potassium yttrium tetrafluoride [Cmcm] by DFT-r2SCAN -> total magnetic moment per formula unit 0.00 μB
Sn5Se7 [C2/m] by DFT-r2SCAN -> total magnetic moment per formula unit 0.00 μB
Sc5MoN6 [C2/m] by DFT-r2SCAN -> total magnetic moment per formula unit 0.00 μB
tetratitanium heptoxide [P-1] by DFT (LDA) -> total magnetic moment per formula unit 0.00 μB
Mg2ZrC2 [P-3m1] by DFT-r2SCAN -> total magnetic moment per formula unit 0.00 μB
VMoSe2Te2 [P-6m2] by r2SCAN+rVV10 (remark: another spin order may be lower) -> total magnetic moment per formula unit 1.00 μB
Cr2Rh5 [C2/c] by DFT-r2SCAN -> total magnetic moment per formula unit 0.00 μB
CaAlSiO4F [C2/c] by DFT-r2SCAN -> total magnetic moment per formula unit 0.00 μB
GeSbAsTe [Pm] by vdW-DF3-opt2 -> total magnetic moment per formula unit 0.00 μB
V3Mn3Sn2 [P-6m2] by revPBE (remark: another spin order may be lower) -> total magnetic moment per formula unit 3.83 μB
Mg2Cr5S7 [Cm] by DFT-r2SCAN -> total magnetic moment per formula unit 0.00 μB
YScH2O2 [P-4m2] by DFT-r2SCAN -> total magnetic moment per formula unit 0.00 μB
Cs3VCl7 [P4/mbm] by r2SCAN+U+rVV10 -> total magnetic moment per formula unit 1.00 μB
LaYN2 [R-3m] by DFT-HSE06 -> total magnetic moment per formula unit 0.00 μB
Cs2Cd2S3 [C2/m] by HSE06+D3 -> total magnetic moment per formula unit 0.00 μB
LiBiSe2 [P3m1] by HSEsol -> total magnetic moment per formula unit 0.00 μB
(CNCl)(CCl4) [P2_1/m] by r2SCAN+rVV10 -> total magnetic moment per formula unit 0.00 μB
TlNiScF6 [P312] by TPSS (remark: another spin order may be lower) -> total magnetic moment per formula unit 2.00 μB
CuSi2P3 [Cc] by r2SCAN+rVV10 -> total magnetic moment per formula unit 0.00 μB
HfTi2Pb2C2 [R-3m] by DFT-r2SCAN -> total magnetic moment per formula unit 0.00 μB
Zr4Co7Sn4 [R3m] by DFT-r2SCAN (remark: the magnetic order is undecided) -> total magnetic moment per formula unit 0.00 μB
HfVSe4 [P2/m] by DFT-r2SCAN -> total magnetic moment per formula unit 1.14 μB
CuAu-I-type MnPd by DFT (LDA) (remark: not the ground state) -> total magnetic moment per formula unit 4.35 μB
cobalt niobate [P4_2/mnm] by r2SCAN+U -> total magnetic moment per formula unit 0.00 μB
YCu2Al3 [P6/mmm] by DFT-r2SCAN -> total magnetic moment per formula unit 0.00 μB
CsFeCuAs2 [P4/nmm] by DFT-r2SCAN -> total magnetic moment per formula unit 0.00 μB
K2Zn21Se22 [P-4m2] by r2SCAN+rVV10 -> total magnetic moment per formula unit 0.00 μB
Na4MnN3 [C2/m] by DFT-r2SCAN -> total magnetic moment per formula unit 0.00 μB
EuTiNbO6 [P2_12_12_1] by DFT-r2SCAN (remark: the magnetic order is undecided) -> total magnetic moment per formula unit 6.00 μB
tricopper silicide [P6_3/mmc] by DFT-PBEsol -> total magnetic moment per formula unit 0.00 μB
Sr2PdO3 [Immm] by r2SCAN+rVV10 -> total magnetic moment per formula unit 0.00 μB
MnAu [Pm-3m] by DFT (LDA) (remark: not the ground state) -> total magnetic moment per formula unit 3.92 μB